Calculated properties

| Compound | Space group | Functional | Unit-cell volume [Å³] | Number of formula units Z |
|---|---|---|---|---|
| BaMg2Al2 | Cm | PBE | 555.7 | 4 |